DFT results

At the DFT-r2SCAN level, monoclinic WTi2CaO8 in C2/m shows an ε_inf of 5.48, a refractive index of 2.34, a birefringence of 0.226, a below-gap reflectance of 0.161, an αel of 20.7 Å³ per formula unit and a maximum polar LO phonon wavenumber of 854 cm-1. According to DFT-HSE06, trigonal V2Mg4O9 in P-3c1 has an ε_inf of 4.23, a refractive index of 2.06, a birefringence of 0.002, a below-gap reflectance of 0.119 and an αel of 18.4 Å³ per formula unit. At the DFT-HSE06 level, trigonal ScLiCs2I6 in P-3m1 shows an ε_inf of 3.73, a refractive index of 1.93, a birefringence of 0.015, a below-gap reflectance of 0.101 and an αel of 45.1 Å³ per formula unit. According to PBEsol+U, beta-chromium(III) phosphate in Cmcm has an ε_inf of 4.11, an ionic dielectric constant ε_ion of 4.06, a refractive index of 2.03, a birefringence of 0.050, a below-gap reflectance of 0.115 and an αel of 7.52 Å³ per formula unit. At the DFT-HSE06 level, c-boron phosphide shows an ε_inf of 8.35, a lowest optical phonon frequency ω_opt(Γ) of 843 cm-1 and a frequency of the highest optical mode at the Γ point (LO–TO splitting included) of 847 cm-1. In the lab, BP (F-43m) shows an electronic permittivity of 7.8 (300 K). According to DFT-HSE06, monoclinic Be2Si2AsP3 in C2 has an ε_inf of 8.59, a refractive index of 2.93, a birefringence of 0.025, a below-gap reflectance of 0.241 and an αel of 23.6 Å³ per formula unit. According to r2SCAN and HSE06, monoclinic RuLa2LiO6 in P21/c has an ε_inf of 5.06, an ionic dielectric constant ε_ion of 20.0, a refractive index of 2.25, a birefringence of 0.039, a below-gap reflectance of 0.148 and an αel of 16.9 Å³ per formula unit. At the DFT-HSE06 level, tetragonal CuK2Cs4Si2O8 in P42/mnm shows an ε_inf of 2.76, a refractive index of 1.66, a birefringence of 0.019, a below-gap reflectance of 0.062 and an αel of 29.5 Å³ per formula unit. According to DFT-HSE06, monoclinic SbO5P in C2/c has an ε_inf of 2.94, a refractive index of 1.72, a birefringence of 0.051, a below-gap reflectance of 0.069 and an αel of 8.18 Å³ per formula unit. At the DFT-HSE06 level, cubic antiperovskite K3OBr shows an ε_inf of 2.59, a refractive index of 1.61, a birefringence of 0.000, a below-gap reflectance of 0.055 and an αel of 11.3 Å³ per formula unit. According to DFT-HSE06, MgV4O10 in P-1 has an ε_inf of 4.54, a refractive index of 2.13, a birefringence of 0.304, a below-gap reflectance of 0.130 and an αel of 23.5 Å³ per formula unit. According to DFT-HSE06, monoclinic AgPSe3F6 in C2/m has an ε_inf of 3.35, a refractive index of 1.83, a birefringence of 0.181, a below-gap reflectance of 0.086 and an αel of 18.6 Å³ per formula unit.